Computed values

Formula	Space group	Theory	Result
Eu1 Mn2 Sb2	P-3m1	r2SCAN+rVV10	E_hull 0.0 meV/atom; E_coh per atom 3.64 eV/atom; N(E_F) 0.12 per eV per atom; Sommerfeld parameter γ from the bare DOS at E_F 1.40 mJ/(mol K²); volumetric mass density 6.29 g/cc; SOC-corrected formation energy -0.658 eV/atom
Y8Sb3Te4S	R-3m	r2SCAN+rVV10	E_hull 36 meV/atom; E_coh per atom 5.12 eV/atom; N(E_F) 0.36 per eV per atom; Sommerfeld parameter γ from the bare DOS at E_F 13.8 mJ/(mol K²); volumetric mass density 5.95 g/cc; SOC-corrected formation energy -1.601 eV/atom
Mg2 N6 Ta3 Zr1	C2/m	r²SCAN	E_hull 107 meV/atom; E_coh per atom 6.53 eV/atom; N(E_F) 0.26 per eV per atom; Sommerfeld parameter γ from the bare DOS at E_F 7.4 mJ/(mol K²); volumetric mass density 9.96 g/cc; SOC-corrected formation energy -1.379 eV/atom
In1 Mg1 Sc2	Cmcm	r²SCAN	E_hull 0.0 meV/atom; E_coh per atom 3.40 eV/atom; N(E_F) 0.59 per eV per atom; Sommerfeld parameter γ from the bare DOS at E_F 5.52 mJ/(mol K²); volumetric mass density 4.24 g/cc